{"compound": "In2O7Ti2", "space_group": "C2/m", "system": "O vacancy defect (VO), Wyckoff site 2c, atomic coordinates 0, 0, 0.5", "method": "r²SCAN with HSE06 band edges", "remark": "further charges may be stable", "transition level above valence band (+2/0) [eV]": 3.72, "transition level below conduction band (+2/0) [eV]": 1.14}
{"compound": "CaClHO", "space_group": "P63mc", "system": "Cl vacancy defect (VCl)", "method": "DFT-HSE06", "remark": "further charges may be stable", "transition level above valence band (+1/0) [eV]": 5.30, "transition level below conduction band (+1/0) [eV]": 1.59, "transition level above valence band (0/-1) [eV]": 6.18, "transition level below conduction band (0/-1) [eV]": 0.71}
{"compound": "AgCsO", "space_group": "I4/mmm", "system": "substitutional C on the O site (CO)", "method": "r²SCAN+rVV10 with HSE06 band edges", "transition level above valence band (+2/+1) [eV]": 0.60, "transition level below conduction band (+2/+1) [eV]": 2.15, "transition level above valence band (+1/0) [eV]": 1.75, "transition level below conduction band (+1/0) [eV]": 0.99, "transition level above valence band (0/-1) [eV]": 2.31, "transition level below conduction band (0/-1) [eV]": 0.43}
{"compound": "MgO3Si orthopyroxene", "system": "substitutional N on the O site (NO), Wyckoff site 8c, atomic coordinates 0.17, 0.2, 0.72", "method": "DFT-HSE06", "remark": "further charges may be stable", "transition level above valence band (0/-1) [eV]": 2.70, "transition level below conduction band (0/-1) [eV]": 4.06}
{"compound": "tetragonal O3PbTi", "system": "Pb vacancy defect (VPb)", "method": "DFT-HSE06", "remark": "further charges may be stable", "transition level above valence band (+2/-2) [eV]": 0.10, "transition level below conduction band (+2/-2) [eV]": 3.02}
{"compound": "CH10AlFN2O6P2", "space_group": "Cmcm", "system": "F vacancy defect (VF)", "method": "r²SCAN+rVV10 with HSE06 band edges", "remark": "further charges may be stable", "transition level above valence band (+1/0) [eV]": 5.33, "transition level below conduction band (+1/0) [eV]": 2.01, "transition level above valence band (0/-1) [eV]": 5.96, "transition level below conduction band (0/-1) [eV]": 1.38}
{"compound": "AgCaP", "space_group": "P-62m", "system": "Ag vacancy defect (VAg)", "method": "DFT-HSE06", "transition level above valence band (0/-1) [eV]": 0.02, "transition level below conduction band (0/-1) [eV]": 0.13}
{"compound": "a-SiN1.333", "system": "substitutional Sc on the Si site (ScSi), mean of the individual site values", "method": "DFT-HSE06", "remark": "this method failed its lab check in oxides; a learned potential made the glass; the carrier often lies away from the defect", "transition level above valence band (0/-1) [eV]": 0.70, "transition level below conduction band (0/-1) [eV]": 3.51}